{"formula": "YSc2In3Se6", "sg": "C2/m", "case": "In vacancy, site 4h at 0 0.16 0.5, in the growth that favours it most", "xc": "r2SCAN+rVV10 with HSE06 band edges", "remark": "Its formation energy is below zero at every Fermi level, so either the crystal takes up this defect in bulk, or a competing phase that would limit it isn't listed", "defect formation energy at mid-gap [eV]": -0.56}
{"formula": "Ti6CN5", "sg": "P-6m2", "xc": "HSE06 hybrid DFT", "atomic volume [Å³ per atom]": 9.8}
{"formula": "GaCl2F", "sg": "Immm", "xc": "HSE06 hybrid DFT", "calculated smallest direct gap [eV]": 5.22}
{"formula": "CaSc3Pd4", "sg": "R-3m", "xc": "r2SCAN meta-GGA", "E_f [eV per atom]": -0.83}
{"formula": "MnVCl4", "sg": "Imma", "xc": "r2SCAN+U shifted to the HSE06 gap", "a-axis refractive index at 589 nm": 1.85, "refractive index n along [010] at λ = 589 nm": 1.84, "c-axis refractive index at 589 nm": 1.85}
{"formula": "Ba3ZnON2", "sg": "P4/mmm", "xc": "r2SCAN+SOC", "remark": "The undoped crystal's own electrons and holes change the coefficient by 10 μV/K or more up to 10¹⁸ per cm³ at 600 K and up to 10¹⁹ at 900 K, and the second set's often at heavier doping and lower temperature too. Those values, of which some even have their sign reversed, hang on the gap, and on giving electrons and holes the same relaxation time. r2SCAN usually makes a gap too narrow. HSE06 gives these bands a gap of 1.21 eV", "relaxation-time-normalized electrical conductivity of the undoped crystal at 300 K [×10¹⁸ per Ω m s]": 1.8e-05, "relaxation-time-normalized electrical conductivity of the undoped crystal at 600 K [×10¹⁸ per Ω m s]": 0.022, "relaxation-time-normalized electrical conductivity of the undoped crystal at 900 K [×10¹⁸ per Ω m s]": 0.33}
{"formula": "W2Mo3S9Se", "sg": "Cm", "case": "free-standing 2D crystal, 1 layer", "xc": "r2SCAN+D3(BJ)", "cleavage energy [J/m²]": 0.45}
{"formula": "Be2Sn2As3P", "sg": "C2", "case": "valence-band holes", "xc": "r2SCAN+SOC", "remark": "The undoped crystal's own electrons and holes change the coefficient by 10 μV/K or more up to 10¹⁸ per cm³ at 900 K, and the second set's often at heavier doping and lower temperature too. Those values hang on the gap, and on giving electrons and holes the same relaxation time. r2SCAN usually makes a gap too narrow. HSE06 gives these bands a gap of 1.26 eV", "maximum power factor per unit relaxation time (PF/τ) for Seebeck magnitudes ≥ 100 μV/K at 300 K [×10¹⁰ W/(m K² s)]": 6.6, "maximum power factor per unit relaxation time (PF/τ) for Seebeck magnitudes ≥ 100 μV/K at 600 K [×10¹⁰ W/(m K² s)]": 25}